Ag₂PdF₅ (silver palladium fluoride) in #71
functional: r²SCAN and HSE06
strongest infrared line: 523 cm-1
strongest infrared line's intensity: 500 km/mol
total infrared intensity: 1612 km/mol
highest polar longitudinal frequency: 568 cm-1

stannite-type Ag₂ZnSnS₄
functional: r2SCAN
rms displacement along one axis (S, 0 K): 5.4 pm
rms displacement along one axis (S, 300 K): 12.1 pm
rms displacement along one axis (Zn, 0 K): 5.1 pm
rms displacement along one axis (Zn, 300 K): 12.5 pm
rms displacement along one axis (Ag, 0 K): 5.8 pm
rms displacement along one axis (Ag, 300 K): 19.0 pm

NaGaO₂ (sodium gallium oxide) in #166, (0001) in-plane biaxial strain of +3%
functional: PBEsol
lowest optical phonon at the zone centre (negative if imaginary): 160.2 cm⁻¹
mean electronic relative permittivity: 3.709
long-wavelength refractive index (mean over directions): 1.926
birefringence (extraordinary less ordinary index): -0.231

CaMgAsH in #129
functional: PET-OMAD-S (machine-learned potential)
formation energy: -0.79 eV/atom

CuGa₂AsS₂ in #119
functional: r2SCAN
lowest optical phonon at the zone centre (negative if imaginary): 73.36 cm⁻¹
mean lattice thermal conductivity at 300 K: 10.45 W/(m K)
lattice thermal conductivity across the c axis at 300 K: 11.66 W/(m K)
mean lattice thermal conductivity at 300 K with a single isotope of each element: 10.53 W/(m K)

GaAl7N8 in Cm, Ga on Al's site, site 2a at 0.09 0 0.67, in the growth that favours it most
functional: r²SCAN with HSE06 band edges
formation energy with Fermi level at valence band top (charge 0): 0.08 eV

Ir₃Si(001) on polar orthorhombic zirconia(100)
functional: r²SCAN+rVV10
remark: this method failed a lab check: work of separation
work of separation: 1.79 J/m²

SrCaTi₂O₆ (strontium calcium titanium oxide) in #63
functional: HSE06
electronic permittivity: 5.07
refractive index: 2.25
birefringence: 0.026
reflectance below the gap: 0.148
electronic polarisability: 15.9 Å³ per formula unit

Au3Sb2Te2 in P-1
functional: r²SCAN+rVV10
elastic constant (C24): -25.9 GPa
elastic constant (C25): -11.9 GPa
elastic constant (C26): 1.8 GPa
elastic constant (C34): -21.1 GPa
elastic constant (C35): -8.5 GPa
elastic constant (C36): -4.8 GPa

ZnBe₃Se₄ (zinc beryllium selenide) in #121, (102) surface plane
functional: r2SCAN
surface ionization energy: 6.18 eV

Mg2ZnN2 in I4/mmm, -2% uniaxial strain along [100]
functional: PBE0-1/3
calculated band gap: 2.39 eV

CaIr₂Si (calcium iridium silicide) in #141
functional: r2SCAN
magnetisation: 0.016 T
spin polarisation at Fermi level: -6 %